SrTiPd$_{2}$ (P4/mmm, no. 123) was studied in r²SCAN, where its energy above the hull (EAH) equals 100 meV per atom, its cohesive energy E$_{c}$ equals 4.15 eV atom⁻¹, its density of states at the Fermi energy equals 0.72 per eV per atom, its unrenormalized Sommerfeld coefficient γ$_{0}$ equals 6.76 mJ/(mol K²) and its calculated density equals 7.22 g/cm³.
Within r²SCAN, MgPd$_{7}$Sb$_{2}$ (I4/mmm, no. 139) is found to have an energy above the hull (EAH) of 51 meV per atom, a cohesive energy E$_{c}$ of 4.01 eV atom⁻¹, a density of states at the Fermi energy of 0.29 per eV per atom, an unrenormalized Sommerfeld coefficient γ$_{0}$ of 6.8 mJ/(mol K²), a calculated density of 9.56 g/cm³ and a formation enthalpy with spin-orbit coupling of -0.455 eV atom⁻¹.
Within r²SCAN, HfCuAu$_{4}$ (C2/m, no. 12) is found to have an energy above the hull (EAH) of 63 meV per atom, a cohesive energy E$_{c}$ of 4.29 eV atom⁻¹, a density of states at the Fermi energy of 0.46 per eV per atom, an unrenormalized Sommerfeld coefficient γ$_{0}$ of 6.54 mJ/(mol K²), a calculated density of 16.62 g/cm³ and a formation enthalpy with spin-orbit coupling of -0.319 eV atom⁻¹.
Cu2Cr3NbS8 (P2221) was studied in r²SCAN, where its energy above the hull (EAH) equals 2 meV per atom, its cohesive energy E$_{c}$ equals 4.40 eV atom⁻¹, its density of states at the Fermi energy equals 0.23 per eV per atom, its unrenormalized Sommerfeld coefficient γ$_{0}$ equals 7.4 mJ/(mol K²) and its calculated density equals 4.28 g/cm³.
Within r2SCAN+rVV10, Cs$_{3}$Ce$_{3}$YS$_{8}$ (R$\bar{3}$m, no. 166) is found to have an energy above the hull (EAH) of 9 meV per atom, a cohesive energy E$_{c}$ of 5.08 eV atom⁻¹, a density of states at the Fermi energy of 0.92 per eV per atom, an unrenormalized Sommerfeld coefficient γ$_{0}$ of 32.7 mJ/(mol K²) and a calculated density of 4.02 g/cm³.
Within r²SCAN, ScNbC (Pmmn, no. 59) is found to have an energy above the hull (EAH) of 0.0 meV per atom, a cohesive energy E$_{c}$ of 6.63 eV atom⁻¹, a density of states at the Fermi energy of 0.30 per eV per atom, an unrenormalized Sommerfeld coefficient γ$_{0}$ of 2.16 mJ/(mol K²) and a calculated density of 5.29 g/cm³.
Y$_{2}$Fe$_{3}$Al (R$\bar{3}$m, no. 166) was studied in r²SCAN, where its energy above the hull (EAH) equals 55 meV per atom, its cohesive energy E$_{c}$ equals 4.42 eV atom⁻¹, its density of states at the Fermi energy equals 0.69 per eV per atom, its unrenormalized Sommerfeld coefficient γ$_{0}$ equals 9.78 mJ/(mol K²) and its calculated density equals 5.89 g/cm³.
NiPd$_{2}$Pt$_{2}$ (R$\bar{3}$m, no. 166) was studied in r²SCAN, where its energy above the hull (EAH) equals 10 meV per atom, its cohesive energy E$_{c}$ equals 4.93 eV atom⁻¹, its density of states at the Fermi energy equals 0.86 per eV per atom, its unrenormalized Sommerfeld coefficient γ$_{0}$ equals 10.10 mJ/(mol K²), its calculated density equals 15.21 g/cm³ and its formation enthalpy with spin-orbit coupling equals -0.079 eV atom⁻¹.